{"formula": "Ti₃Ir₂CuGaAl₂", "sg": "Amm2", "xc": "r²SCAN", "plasma frequency [eV]": 1.51, "rms Fermi velocity [×10⁵ m/s]": 2.31, "resistivity times mean free path [×10⁻¹⁶ Ω m²]": 57.3, "lowest plasma frequency [eV]": 1.15, "highest plasma frequency [eV]": 1.88, "resistivity times mean free path along best axis [×10⁻¹⁶ Ω m²]": 43.8}
{"formula": "BaSr2MgO", "sg": "P4/mmm", "xc": "r²SCAN+rVV10", "plasma frequency [eV]": 2.75, "rms Fermi velocity [×10⁵ m/s]": 3.93, "resistivity times mean free path [×10⁻¹⁶ Ω m²]": 27.1, "lowest plasma frequency [eV]": 2.68, "highest plasma frequency [eV]": 2.79, "resistivity times mean free path along best axis [×10⁻¹⁶ Ω m²]": 26.0}
{"formula": "PtInGa₃", "sg": "P2₁/m", "xc": "r²SCAN", "plasma frequency [eV]": 5.64, "rms Fermi velocity [×10⁵ m/s]": 8.98, "resistivity times mean free path [×10⁻¹⁶ Ω m²]": 14.7, "lowest plasma frequency [eV]": 3.95, "highest plasma frequency [eV]": 6.74, "resistivity times mean free path along best axis [×10⁻¹⁶ Ω m²]": 10.5}
{"formula": "La4MgIn", "sg": "C2/m", "xc": "r²SCAN", "plasma frequency [eV]": 3.02, "rms Fermi velocity [×10⁵ m/s]": 3.57, "resistivity times mean free path [×10⁻¹⁶ Ω m²]": 21.3, "lowest plasma frequency [eV]": 2.46, "highest plasma frequency [eV]": 3.72, "resistivity times mean free path along best axis [×10⁻¹⁶ Ω m²]": 15.5}
{"formula": "Mg₂Hf₂Zr", "sg": "I4/mmm", "xc": "r²SCAN", "plasma frequency [eV]": 3.78, "rms Fermi velocity [×10⁵ m/s]": 4.28, "resistivity times mean free path [×10⁻¹⁶ Ω m²]": 15.9, "lowest plasma frequency [eV]": 2.11, "highest plasma frequency [eV]": 4.38, "resistivity times mean free path along best axis [×10⁻¹⁶ Ω m²]": 11.9}
{"formula": "Cr2CoIr", "sg": "Pmm2", "xc": "r²SCAN", "plasma frequency [eV]": 3.35, "rms Fermi velocity [×10⁵ m/s]": 2.89, "resistivity times mean free path [×10⁻¹⁶ Ω m²]": 14.3, "lowest plasma frequency [eV]": 3.31, "highest plasma frequency [eV]": 3.40, "resistivity times mean free path along best axis [×10⁻¹⁶ Ω m²]": 12.9}
{"formula": "MnCu₇Zn₄", "sg": "P1̄", "xc": "r²SCAN", "plasma frequency [eV]": 5.02, "rms Fermi velocity [×10⁵ m/s]": 6.73, "resistivity times mean free path [×10⁻¹⁶ Ω m²]": 14.3, "lowest plasma frequency [eV]": 4.32, "highest plasma frequency [eV]": 5.48, "resistivity times mean free path along best axis [×10⁻¹⁶ Ω m²]": 12.4}
{"formula": "NbMn₂Pt₃", "sg": "P4/mmm", "xc": "r²SCAN", "plasma frequency [eV]": 3.51, "rms Fermi velocity [×10⁵ m/s]": 5.34, "resistivity times mean free path [×10⁻¹⁶ Ω m²]": 24.2, "lowest plasma frequency [eV]": 2.44, "highest plasma frequency [eV]": 3.93, "resistivity times mean free path along best axis [×10⁻¹⁶ Ω m²]": 20.2}
{"formula": "La₆Ge₂C", "sg": "P2₁/c", "xc": "r²SCAN", "plasma frequency [eV]": 1.05, "rms Fermi velocity [×10⁵ m/s]": 1.65, "resistivity times mean free path [×10⁻¹⁶ Ω m²]": 82.6, "lowest plasma frequency [eV]": 0.93, "highest plasma frequency [eV]": 1.15, "resistivity times mean free path along best axis [×10⁻¹⁶ Ω m²]": 73.6}
{"formula": "MgCo6As2P2", "sg": "Amm2", "xc": "r²SCAN", "plasma frequency [eV]": 1.44, "rms Fermi velocity [×10⁵ m/s]": 1.69, "resistivity times mean free path [×10⁻¹⁶ Ω m²]": 44.7, "lowest plasma frequency [eV]": 0.83, "highest plasma frequency [eV]": 2.12, "resistivity times mean free path along best axis [×10⁻¹⁶ Ω m²]": 22.6}
{"formula": "Rh₅Ga₂Al", "sg": "Pbam", "xc": "r²SCAN", "plasma frequency [eV]": 2.81, "rms Fermi velocity [×10⁵ m/s]": 2.66, "resistivity times mean free path [×10⁻¹⁶ Ω m²]": 17.9, "lowest plasma frequency [eV]": 2.14, "highest plasma frequency [eV]": 3.31, "resistivity times mean free path along best axis [×10⁻¹⁶ Ω m²]": 13.6}
{"formula": "PuRhPdAu", "sg": "Pmmm", "xc": "r²SCAN", "plasma frequency [eV]": 2.20, "rms Fermi velocity [×10⁵ m/s]": 2.74, "resistivity times mean free path [×10⁻¹⁶ Ω m²]": 33.2, "lowest plasma frequency [eV]": 1.96, "highest plasma frequency [eV]": 2.34, "resistivity times mean free path along best axis [×10⁻¹⁶ Ω m²]": 27.1}
{"formula": "LaYCo", "sg": "P2₁/m", "xc": "r²SCAN", "plasma frequency [eV]": 2.76, "rms Fermi velocity [×10⁵ m/s]": 2.66, "resistivity times mean free path [×10⁻¹⁶ Ω m²]": 18.9, "lowest plasma frequency [eV]": 2.07, "highest plasma frequency [eV]": 3.56, "resistivity times mean free path along best axis [×10⁻¹⁶ Ω m²]": 12.5}
{"formula": "TiNb₂Bi", "sg": "Cmcm", "xc": "r²SCAN", "plasma frequency [eV]": 2.38, "rms Fermi velocity [×10⁵ m/s]": 2.28, "resistivity times mean free path [×10⁻¹⁶ Ω m²]": 22.8, "lowest plasma frequency [eV]": 1.88, "highest plasma frequency [eV]": 2.78, "resistivity times mean free path along best axis [×10⁻¹⁶ Ω m²]": 17.9}
{"formula": "MgAl₃Ge₃", "sg": "R3̄", "xc": "r²SCAN", "plasma frequency [eV]": 3.69, "rms Fermi velocity [×10⁵ m/s]": 6.53, "resistivity times mean free path [×10⁻¹⁶ Ω m²]": 24.9, "lowest plasma frequency [eV]": 3.53, "highest plasma frequency [eV]": 3.77, "resistivity times mean free path along best axis [×10⁻¹⁶ Ω m²]": 23.3}
{"formula": "LaTaN₂", "sg": "R3̄m", "xc": "r²SCAN", "plasma frequency [eV]": 5.37, "rms Fermi velocity [×10⁵ m/s]": 6.49, "resistivity times mean free path [×10⁻¹⁶ Ω m²]": 12.3, "lowest plasma frequency [eV]": 4.69, "highest plasma frequency [eV]": 6.52, "resistivity times mean free path along best axis [×10⁻¹⁶ Ω m²]": 9.06}
{"formula": "Mg₅Pd₄Ag", "sg": "P4/mmm", "xc": "r²SCAN", "plasma frequency [eV]": 6.69, "rms Fermi velocity [×10⁵ m/s]": 8.91, "resistivity times mean free path [×10⁻¹⁶ Ω m²]": 10.4, "lowest plasma frequency [eV]": 6.35, "highest plasma frequency [eV]": 6.86, "resistivity times mean free path along best axis [×10⁻¹⁶ Ω m²]": 9.43}
{"formula": "Ta₅P₄", "sg": "I4/m", "xc": "r²SCAN", "plasma frequency [eV]": 2.43, "rms Fermi velocity [×10⁵ m/s]": 3.60, "resistivity times mean free path [×10⁻¹⁶ Ω m²]": 32.2, "lowest plasma frequency [eV]": 2.00, "highest plasma frequency [eV]": 3.12, "resistivity times mean free path along best axis [×10⁻¹⁶ Ω m²]": 20.7}
{"formula": "Pr5Ru19P12", "sg": "P-62m", "xc": "r²SCAN", "plasma frequency [eV]": 1.96, "rms Fermi velocity [×10⁵ m/s]": 2.28, "resistivity times mean free path [×10⁻¹⁶ Ω m²]": 31.0, "lowest plasma frequency [eV]": 1.20, "highest plasma frequency [eV]": 2.94, "resistivity times mean free path along best axis [×10⁻¹⁶ Ω m²]": 14.2}
{"formula": "BaPt₄Sn₁₂", "sg": "Im3̄", "xc": "r²SCAN", "plasma frequency [eV]": 3.13, "rms Fermi velocity [×10⁵ m/s]": 4.70, "resistivity times mean free path [×10⁻¹⁶ Ω m²]": 26.8}
{"formula": "Ca₂Au₂In₃", "sg": "C2/m", "xc": "r²SCAN", "plasma frequency [eV]": 5.13, "rms Fermi velocity [×10⁵ m/s]": 7.17, "resistivity times mean free path [×10⁻¹⁶ Ω m²]": 14.7, "lowest plasma frequency [eV]": 4.25, "highest plasma frequency [eV]": 5.94, "resistivity times mean free path along best axis [×10⁻¹⁶ Ω m²]": 11.6}
{"formula": "PrCuCd", "sg": "P6̄2m", "xc": "r²SCAN", "plasma frequency [eV]": 3.68, "rms Fermi velocity [×10⁵ m/s]": 3.59, "resistivity times mean free path [×10⁻¹⁶ Ω m²]": 14.5, "lowest plasma frequency [eV]": 3.24, "highest plasma frequency [eV]": 4.43, "resistivity times mean free path along best axis [×10⁻¹⁶ Ω m²]": 10.1}
{"formula": "Fe₂Co₃Ge", "sg": "P3̄m1", "xc": "r²SCAN", "plasma frequency [eV]": 5.26, "rms Fermi velocity [×10⁵ m/s]": 7.71, "resistivity times mean free path [×10⁻¹⁶ Ω m²]": 15.3, "lowest plasma frequency [eV]": 4.79, "highest plasma frequency [eV]": 5.48, "resistivity times mean free path along best axis [×10⁻¹⁶ Ω m²]": 13.7}
{"formula": "Ba₃Fe₂PtO₉", "sg": "P3̄m1", "xc": "r²SCAN+U", "plasma frequency [eV]": 1.11, "rms Fermi velocity [×10⁵ m/s]": 1.47, "resistivity times mean free path [×10⁻¹⁶ Ω m²]": 66.5, "lowest plasma frequency [eV]": 0.10, "highest plasma frequency [eV]": 1.35, "resistivity times mean free path along best axis [×10⁻¹⁶ Ω m²]": 44.5}